Simulation summary

We ran hybrid DFT (HSE06) on Ba2GeO4 [Pna2_1] and found that its theoretical band gap is 5.83 eV. We ran r²SCAN+U on elpasolite CeNaCs2Br6 and found that its theoretical band gap is 2.12 eV. We ran HISS+SOC on the (10-11) surface of CaLi4Sb2 [R-3m] (7.9 Å slab) and found that its theoretical band gap is 1.31 eV. When ordered MgSiAs1.5P0.5 [C2] is calculated with hybrid DFT (HSE06), the theoretical band gap is 1.83 eV. We ran hybrid DFT (HSE06) on ScLiNa2Br6 [R3] and found that its theoretical band gap is 4.57 eV. When CuNa4Cl5 [P3m1] is calculated with hybrid DFT (HSE06), the theoretical band gap is 3.50 eV. We ran DFT-LDA on ScLi2RbAs2 [P-3m1] and found that its theoretical band gap is 0.67 eV. We ran DFT (r2SCAN) on CrEuPoO6 [P-31c] and found that its theoretical band gap is 0.00 eV. When the (101) surface of Pd2AgCu3 [P4/mmm] (11.4 Å film) is calculated with hybrid DFT (HSE06), the theoretical band gap is 0.00 eV. We ran r²SCAN+D3(BJ) on ZrHf2S3Se3 [P3m1] (under 2 GPa pressure) and found that its theoretical band gap is 0.50 eV. We ran B3PW91 on C11H13ClN2O [P-1] (ε = +1.5% along [100], all other strain components zero) and found that its theoretical band gap is 4.59 eV. We ran DFT (r2SCAN) on Ga2NiY [Cmcm] and found that its theoretical band gap is 0.00 eV. We ran hybrid DFT (HSE06) on chalcopyrite SnMgAs2 and found that its theoretical band gap is 1.16 eV. We ran an optimally tuned hybrid with spin-orbit coupling on Zn3K2Te4 [Ibam] and found that its theoretical band gap is 2.77 eV. We ran DFT-LDA on ordered Cs0.5Rb1.5ZnSn [Pm] and found that its theoretical band gap is 0.39 eV. When the (0 0 1) surface of BiPbO2F [P2_1/m] (14.4 Å slab) is calculated with HISS, the theoretical band gap is 3.67 eV.